Calculated properties

compound & space group & method & remark & result \\
\hline
Fe2Co2Pt5Au3 & Cm & PET-OMat-S (machine-learned potential) & - & volume of the conventional unit cell 359.8 Å³; number of atoms in the cell 24 \\
F3 N3 Ru2 Sr2 & Fmm2 & PBE & doubtful & volume of the conventional unit cell 739.9 Å³; number of atoms in the cell 40 \\
intermetallic Pd$_{4}$Ag$_{5}$ & C2/m & PET-MAD-S 1.6 (machine-learned potential) & - & volume of the unit cell (Z = 2) 291.8 Å³ \\
AcTaO4 & Cmc21 & r2SCAN & - & unit cell volume 341.5 Å³; number of atoms in the cell 24 \\
Bi1 O4 P1 & Cmcm & r2SCAN+rVV10 & - & unit cell volume (Z = 4) 317.0 Å³ \\
titanium oxide Ti$_{11}$O$_{14}$ & C2/m & r2SCAN & - & conventional cell volume 500.5 Å³; number of atoms in the cell 50; volume per atom 10.01 Å³ \\
C1 Ce5 Ge3 & P6$_{3}$/mcm & r2SCAN & - & cell volume V 435.1 Å³; number of atoms in the cell 18; volume per atom 24.17 Å³ \\
Br1 Cl4 Cs2 I1 Th1 & Cm & r2SCAN & - & conventional cell volume 689.3 Å³; number of atoms in the cell 18 \\
BaAg2Sb2 & P4/nmm & SevenNet-0 (machine-learned potential) & - & unit cell volume (Z = 2) 282.4 Å³; volume per atom 28.24 Å³ \\
Sr3In & P4/mmm & vdW-DF2 & - & unit cell volume 176.4 Å³; number of atoms in the cell 4 \\
F8 Sb1 V1 & P2$_{1}$ & r2SCAN+rVV10 & - & unit-cell volume (40 atoms) 543.6 Å³ \\
intermetallic BaCa$_{3}$Ag$_{4}$Sn$_{4}$ & C2 & MACE-MPA-0 (machine-learned potential) & - & unit cell volume (24 atoms) 640.8 Å³; volume per atom 26.70 Å³ \\
intermetallic CoCu$_{3}$Sn$_{4}$ & P4/mmm & PBEsol & - & cell volume (8 atoms) 137.9 Å³ \\
Ti3Ni2Ag3 & P-62m & r2SCAN+rVV10 & - & unit cell volume 120.5 Å³; number of atoms in the cell 8 \\
rhabdophane-type NdPO$_{4}$ & - & r2SCAN & - & conventional cell volume (18 atoms) 279.4 Å³ \\
intermetallic NiSn & P6$_{3}$/mmc & r2SCAN & - & cell volume (Z = 2) 68.00 Å³ \\
intermetallic Nb$_{3}$Ru$_{3}$Ga$_{2}$ & R3m & PET-MAD-S 1.6 (machine-learned potential) & - & volume of the conventional unit cell (hexagonal axes, 24 atoms) 369.8 Å³; volume per atom 15.41 Å³ \\
lanthanum neodymium nitride LaNd$_{5}$N$_{6}$ & C2/m & r2SCAN & - & unit cell volume (24 atoms) 417.1 Å³ \\
Cu2 S2 Se2 Si1 Zn1 & C2 & r2SCAN & - & cell volume 311.5 Å³; number of formula units Z 2 \\
sodium lutetium chloride Na$_{3}$LuCl$_{6}$ & R$\bar{3}$ & PBEsol & - & unit cell volume (hexagonal axes, Z = 3) 769.0 Å³ \\
Sr2Ba3CaN2Sb2 & Fmmm & vdW-DF2 & - & unit cell volume 1278 Å³; number of formula units Z 4 \\
francium palladium selenide Fr$_{2}$PdSe$_{2}$ & Immm & r2SCAN+rVV10 & - & conventional cell volume (Z = 2) 330.6 Å³ \\
intermetallic UHg$_{2}$ & P6/mmm & MACE-MPA-0 (machine-learned potential) & - & conventional cell volume 69.38 Å³; number of atoms in the cell 3; volume per atom 23.13 Å³ \\
barium lanthanum vanadium oxide Ba$_{2}$LaVO$_{6}$ & C2/m & SevenNet-0 (machine-learned potential) & - & volume of the unit cell 312.4 Å³; number of atoms in the cell 20 \\
Co8PtIr & P3m1 & PBEsol & - & cell volume (Z = 1) 115.0 Å³ \\
CaNiAu5As3 & I4mm & r2SCAN & - & cell volume (20 atoms) 390.2 Å³ \\
BaSrTi2O6 & R3m & HSE06 & - & cell volume V (hexagonal axes) 371.7 Å³; number of atoms in the cell 30 \\
Cd3 S4 Sb2 Te2 & R$\bar{3}$m & r2SCAN+rVV10 & - & volume of the conventional unit cell (hexagonal axes) 804.5 Å³; number of atoms in the cell 33 \\
intermetallic Cu$_{5}$Al & P$\bar{6}$2m & r2SCAN & - & unit cell volume (6 atoms) 71.04 Å³ \\
gold sulfide Au$_{2}$S & Pn$\bar{3}$m & PBEsol & - & conventional cell volume (6 atoms) 144.1 Å³; volume per atom 24.02 Å³ \\
intermetallic Ba$_{3}$Sn$_{3}$Bi$_{4}$ & P2$_{1}$/m & r2SCAN & - & volume of the unit cell (Z = 2) 729.6 Å³ \\
yttrium bismuth telluride YBiTe$_{3}$ & R3m & HSE06+D3 & - & unit cell volume (hexagonal axes, Z = 3) 480.5 Å³ \\